Simulation summary

HSE06+D3 run on NH4NO2 (Imm2) finished: net moment = 0.00 μB/formula unit
r2SCAN meta-GGA run on beta-molybdenum digermanide finished: net moment = 0.00 μB/formula unit
r2SCAN meta-GGA run on Ba4Sn4O11 (Amm2) finished: net moment = 0.00 μB/formula unit
r2SCAN+U+rVV10 run on tetragonal MoVCuI6 (P42/m, tetragonal) finished: net moment = 0.00 μB/formula unit
r2SCAN meta-GGA run on KRuBi2O6 (R3) (remark: another spin order may be lower) finished: net moment = 2.93 μB/formula unit
r2SCAN meta-GGA run on orthorhombic Ga2Os2Ca3Si4 (Immm, orthorhombic) finished: net moment = 0.00 μB/formula unit
r2SCAN+U run on monoclinic PuTl2RbF6 (P21/c, monoclinic) finished: net moment = 5.0 μB/formula unit
HSE06 hybrid DFT run on enargite Cu3AsS4 finished: net moment = 0.00 μB/formula unit
r2SCAN meta-GGA run on YScSbSe (R3m) finished: net moment = 0.00 μB/formula unit
r2SCAN+U run on Y5V2O12 (P-1) finished: net moment = 0.00 μB/formula unit
r2SCAN+rVV10 run on triclinic Al3YSe6 (P1, triclinic) finished: net moment = 0.00 μB/formula unit
r2SCAN meta-GGA run on BaMgB8 (P4mm) finished: net moment = 0.00 μB/formula unit
r2SCAN+rVV10 run on LaBiTe3 (R3m) finished: net moment = 0.00 μB/formula unit
r2SCAN meta-GGA run on tetragonal AgPd5Se (P4/mmm, tetragonal) finished: net moment = 0.00 μB/formula unit
r2SCAN meta-GGA run on monoclinic Zn9CaO10 (Cm, monoclinic) finished: net moment = 0.00 μB/formula unit
r2SCAN meta-GGA run on trigonal CdCrO6I (P312, trigonal) (remark: not the ground state) finished: net moment = 3.00 μB/formula unit
PBEsol+SOC run on monoclinic VTaHf2S4Se4 (C2/m, monoclinic) (remark: another spin order may be lower) finished: net moment = 1.86 μB/formula unit
r2SCAN+U run on trigonal NiGeTeO6 (P-31c, trigonal) finished: net moment = 0.00 μB/formula unit
vdW-DF2 run on TiRuO4 (C2/m) (remark: another spin order may be lower) finished: net moment = 1.95 μB/formula unit
r2SCAN meta-GGA run on LaZnAsN (P63mc) finished: net moment = 0.37 μB/formula unit
r2SCAN meta-GGA run on monoclinic NiPtPdCo6 (Cm, monoclinic) (remark: another spin order may be lower) finished: net moment = 12.58 μB/formula unit
r2SCAN+rVV10 run on tetragonal NpOCl4 (I4/m, tetragonal) finished: net moment = 0.00 μB/formula unit
r2SCAN meta-GGA run on Na2PdSn2 (I41/amd) finished: net moment = 0.00 μB/formula unit
DFT-LDA run on Mn2As (P4/nmm) finished: net moment = 0.00 μB/formula unit
r2SCAN meta-GGA run on orthorhombic Hf3SiN (Cmcm, orthorhombic) finished: net moment = 0.00 μB/formula unit
r2SCANh run on cubic Ta2NaKO6 (Fm-3m, cubic) finished: net moment = 0.00 μB/formula unit
r2SCAN+rVV10 run on triclinic Al2Sn4O12 (P-1, triclinic) finished: net moment = 0.00 μB/formula unit
DFT (PBE) run on monoclinic CoFe2Mn (C2/m, monoclinic) (remark: another spin order may be lower) finished: net moment = 8.22 μB/formula unit
r2SCAN+rVV10 run on hexagonal W2KrS4 (P-6m2, hexagonal) finished: net moment = 0.00 μB/formula unit
r2SCAN meta-GGA run on tetragonal Al8Cu3Mg2Ge2 (I4/mmm, tetragonal) finished: net moment = 0.00 μB/formula unit
r2SCAN+rVV10 run on triclinic Pb3NaSbS5 (P1, triclinic) finished: net moment = 0.00 μB/formula unit
r2SCAN+rVV10 run on monoclinic GeSiS3 (P21/c, monoclinic) finished: net moment = 0.00 μB/formula unit